DFT results

| formula | symmetry | theory | result |
|---|---|---|---|
| monoclinic FeCoY<sub>2</sub>CSi<sub>2</sub> | Cm, no. 8 | r2SCAN | volume of the conventional unit cell (Z = 2) 213.2 Å³ |
| Ca4PtBi | C2/c | r2SCAN | unit cell volume 763.4 Å³; number of formula units Z 4; volume per atom 31.81 Å³ |
| tetragonal Cu<sub>2</sub>O<sub>5</sub>Se | P4<sub>1</sub>2<sub>1</sub>2, no. 92 | r²SCAN+U+rVV10 | unit cell volume (Z = 4) 369.0 Å³; volume per atom 11.53 Å³ |
| Hf3Ir2CuAl3 | P-62m | r2SCAN | conventional cell volume 150.3 Å³; number of formula units Z 1 |
| hexagonal Na<sub>6</sub>PBi | P-6m2, no. 187 | PBEsol | volume of the conventional unit cell (8 atoms) 214.0 Å³; volume per atom 26.76 Å³ |
| orthorhombic Al<sub>3</sub>CuSc<sub>2</sub>YGe<sub>2</sub> | Amm2, no. 38 | PBEsol | unit cell volume 317.7 Å³; number of formula units Z 2 |
| orthorhombic Y<sub>2</sub>MgSe<sub>4</sub> | Aem2, no. 39 | PET-MAD-S 1.6+D3(BJ) (machine-learned potential) | cell volume (Z = 4) 885.3 Å³; volume per atom 31.62 Å³ |
| Ti2Ni2Cu2InAl | P-4m2 | r2SCAN | unit cell volume (8 atoms) 109.0 Å³ |
| cubic Ga<sub>2</sub>Au | Fm-3m, no. 225 | r2SCAN | unit cell volume (12 atoms) 227.1 Å³ |
| monoclinic LuKCl<sub>4</sub> | P2/c, no. 13 | PBE | cell volume (12 atoms) 393.2 Å³ |
| rhombohedral Ge<sub>7</sub>Sb | R3m, no. 160 | PBEsol | unit cell volume (hexagonal axes) 482.0 Å³; number of atoms in the cell 24; volume per atom 20.08 Å³ |
| tetragonal AlCdAg<sub>6</sub> | P4/mmm, no. 123 | LDA | cell volume V 129.8 Å³; number of atoms in the cell 8 |